Computed values

## P4/mmm PdHg(110) on R-3 BaSnF6(11-20)
r²SCAN+rVV10 results
shortest interatomic distance across the interface: 2.66 Å
interface dipole Δ: 0.214 eV